formula  symmetry  functional  remark  result
Tl2O  R-3m  HSE06 with spin–orbit coupling  -  ratio of electrical conductivity to relaxation time at 600 K without doping 0.0050 ×10¹⁸ per Ω m s; ratio of electrical conductivity to relaxation time at 900 K without doping 0.15 ×10¹⁸ per Ω m s
KTl  P63/mmc  r2SCAN with spin–orbit coupling  The undoped crystal's own electrons and holes change the coefficient by 10 μV/K or more up to 10²⁰ per cm³ at 300 K, up to 10²⁰ at 600 K and up to 10²⁰ at 900 K, and the second set's often at heavier doping and lower temperature too. Those values, of which some even have their sign reversed, hang on the overlap, and on giving electrons and holes the same relaxation time. r2SCAN can close a real gap  ratio of electrical conductivity to relaxation time at 300 K without doping 3.1 ×10¹⁸ per Ω m s; ratio of electrical conductivity to relaxation time at 600 K without doping 7.9 ×10¹⁸ per Ω m s; ratio of electrical conductivity to relaxation time at 900 K without doping 14 ×10¹⁸ per Ω m s
SrYAgSe2S  Cmcm  r2SCAN with spin–orbit coupling  -  σ_a/τ (undoped, 900 K) 0.00012 ×10¹⁸ per Ω m s; intrinsic σ/τ along b at 900 K 6.6e-05 ×10¹⁸ per Ω m s; intrinsic c-axis conductivity per unit relaxation time (σ_c/τ) at T = 900 K 3.8e-05 ×10¹⁸ per Ω m s
AgCuIn2Te2Se2  C2  r2SCAN with spin–orbit coupling  The undoped crystal's own electrons and holes change the coefficient by 10 μV/K or more up to 10¹⁸ per cm³ at 300 K, up to 10¹⁹ at 600 K and up to 10²⁰ at 900 K, and the second set's often at heavier doping and lower temperature too. Those values, of which some even have their sign reversed, hang on the gap, and on giving electrons and holes the same relaxation time. r2SCAN usually makes a gap too narrow. HSE06 gives these bands a gap of 0.65 eV  ratio of electrical conductivity to relaxation time at 300 K without doping 0.057 ×10¹⁸ per Ω m s; ratio of electrical conductivity to relaxation time at 600 K without doping 0.53 ×10¹⁸ per Ω m s; ratio of electrical conductivity to relaxation time at 900 K without doping 1.4 ×10¹⁸ per Ω m s
scheelite-type AgTcO4  I41/a  r2SCAN with spin–orbit coupling  -  ratio of electrical conductivity to relaxation time at 900 K without doping 0.00060 ×10¹⁸ per Ω m s
Cu3VTe2S2  Cmm2  r2SCAN with spin–orbit coupling  The undoped crystal's own electrons and holes change the coefficient by 10 μV/K or more up to 10¹⁸ per cm³ at 600 K and up to 10¹⁹ at 900 K, and the second set's often at heavier doping and lower temperature too. Those values hang on the gap, and on giving electrons and holes the same relaxation time. r2SCAN usually makes a gap too narrow  ratio of electrical conductivity to relaxation time at 600 K without doping 0.014 ×10¹⁸ per Ω m s; ratio of electrical conductivity to relaxation time at 900 K without doping 0.23 ×10¹⁸ per Ω m s
defect chalcopyrite zinc indium telluride  -  r2SCAN with spin–orbit coupling  -  ratio of electrical conductivity to relaxation time at 600 K without doping 5.3e-05 ×10¹⁸ per Ω m s; ratio of electrical conductivity to relaxation time at 900 K without doping 0.0046 ×10¹⁸ per Ω m s
SmBi2O4Cl  P4/mmm  r2SCAN with spin–orbit coupling  -  ratio of electrical conductivity to relaxation time at 900 K without doping 0.00036 ×10¹⁸ per Ω m s
AuAlTe  C2/m  HSE06 with spin–orbit coupling  -  intrinsic electrical conductivity in the most conductive direction divided by the relaxation time at 300 K 54 ×10¹⁸ per Ω m s; intrinsic electrical conductivity in the most conductive direction divided by the relaxation time at 600 K 57 ×10¹⁸ per Ω m s; intrinsic electrical conductivity in the most conductive direction divided by the relaxation time at 900 K 63 ×10¹⁸ per Ω m s; second-highest principal conductivity over scattering time at 300 K without doping 52 ×10¹⁸ per Ω m s; second-highest principal conductivity over scattering time at 600 K without doping 55 ×10¹⁸ per Ω m s; second-highest principal conductivity over scattering time at 900 K without doping 60 ×10¹⁸ per Ω m s
MgNb4O10  P1  HSE06 with spin–orbit coupling  -  intrinsic electrical conductivity in the most conductive direction divided by the relaxation time at 600 K 0.00012 ×10¹⁸ per Ω m s; intrinsic electrical conductivity in the most conductive direction divided by the relaxation time at 900 K 0.010 ×10¹⁸ per Ω m s; second-highest principal conductivity over scattering time at 600 K without doping 0.00010 ×10¹⁸ per Ω m s; second-highest principal conductivity over scattering time at 900 K without doping 0.010 ×10¹⁸ per Ω m s; intrinsic conductivity per relaxation time σ/τ at 600 K along the least conductive axis 1.3e-05 ×10¹⁸ per Ω m s; intrinsic conductivity per relaxation time σ/τ at 900 K along the least conductive axis 0.0011 ×10¹⁸ per Ω m s
alpha-zinc diphosphide  -  r2SCAN with spin–orbit coupling  -  ratio of electrical conductivity to relaxation time at 900 K without doping 0.00048 ×10¹⁸ per Ω m s
Zr2FePtSb2  I-42d  HSE06 with spin–orbit coupling  -  ratio of electrical conductivity to relaxation time at 900 K without doping 0.0014 ×10¹⁸ per Ω m s